{"formula": "Hf5N4", "sg": "R-3m", "xc": "DFT-r2SCAN", "Hf 5d partial density of states at the Fermi level per eV per Hf atom": 0.66, "N 2p partial density of states at the Fermi level per eV per N atom": 0.12}
{"formula": "TiAl(101)/AlGa3N4(010) [wurtzite (11-20)] junction", "xc": "r2SCAN+rVV10", "remark": "this method failed a lab check: work of separation", "W_sep [J/m2]": 2.66}
{"formula": "Fe4SrSb12", "sg": "Im-3", "xc": "DFT-r2SCAN", "mean net atomic charge of Sr from Bader analysis [e]": 1.38, "mean net atomic charge of Fe from Bader analysis [e]": 0.01, "mean net atomic charge of Sb from Bader analysis [e]": -0.12}
{"formula": "MnAg2F6", "sg": "P-3", "xc": "r2SCAN+U", "E_hull [meV per atom]": 0.0, "density [g/cm3]": 5.44}
{"formula": "Hf2O3Se", "sg": "P21/c", "xc": "DFT-r2SCAN", "B_0 [GPa]": 130}
{"formula": "defect stannite zinc gallium selenide", "sg": "I-42m", "xc": "r2SCAN+rVV10", "total magnetic moment per atom [μ_B/atom]": 0.00}
{"formula": "Zn5TiHf2", "sg": "I4/mmm", "xc": "DFT-r2SCAN", "plasma frequency ω_p [eV]": 3.37, "rms electron group velocity at E_F [×10⁵ m/s]": 4.43, "interconnect figure of merit ρλ [×10⁻¹⁶ Ω m²]": 20.0, "plasma frequency along the direction where it is lowest [eV]": 2.28, "maximum plasma frequency [eV]": 3.79, "resistivity scaling figure of merit ρλ for the best axis [×10⁻¹⁶ Ω m²]": 15.9}
{"formula": "chalcopyrite copper gallium telluride", "case": "Va(Cu) center, at the allowed chemical potentials that minimize its formation energy", "xc": "r2SCAN+rVV10 with HSE06 band edges", "E_form (E_F at midgap) [eV]": -0.38}
{"formula": "SnPd3Ca2Ge4", "sg": "P-4m2", "xc": "DFT-r2SCAN", "width of the hyperbolic region [eV]": 0.00, "average interband ε₂ between 800 and 2500 nm": 33}
{"formula": "SnNi3Li4O8", "sg": "C2/m", "case": "119Sn Mössbauer effect", "xc": "DFT-r2SCAN", "Sn isomer shift δ (vs. CaSnO3 or SnO2) [mm/s]": 0.27, "electric quadrupole splitting at the tin nucleus [mm/s]": 0.42, "V_zz at the Sn nucleus [×10²¹ V/m²]": -4.98, "Sn quadrupolar asymmetry parameter η_Q": 0.22}
{"formula": "TiAg5S4", "sg": "P-1", "xc": "r2SCAN+rVV10", "cell volume per atom [Å^3/atom]": 20.2}
{"formula": "Sn3Zn5Sr2", "sg": "Ibam", "xc": "DFT-r2SCAN", "formation energy [eV per atom]": -0.39}
{"formula": "zincblende zinc telluride", "case": "uniaxial strain ∥ [110]: +2.4%", "lab value": "unstrained ZnTe (cubic, F-43m): band gap 2.2 eV (298 K)", "xc": "RS-DDH", "calculated electronic band gap [eV]": 1.91}
{"formula": "Na2Sc2ZrS6", "sg": "C2/m", "xc": "DFT-r2SCAN", "cell volume per atom [Å^3/atom]": 21.9}
{"formula": "In5Rh2Sc4", "sg": "P2/m", "xc": "DFT-r2SCAN", "reflectivity at 450 nm [%]": 48, "reflectivity at 550 nm [%]": 53, "reflectivity at 633 nm [%]": 59, "reflectivity at 650 nm [%]": 60}
{"formula": "Al2LaBa2Sb4", "sg": "C2/m", "xc": "r2SCAN+rVV10", "absorptive part of the interband relative permittivity at 0.5 eV": 8.8, "absorptive part of the interband relative permittivity at 0.75 eV": 7.3, "absorptive part of the interband relative permittivity at 1 eV": 4.8, "absorptive part of the interband relative permittivity at 1.25 eV": 5.0, "absorptive part of the interband relative permittivity at 1.5 eV": 6.5, "absorptive part of the interband relative permittivity at 2 eV": 9.6}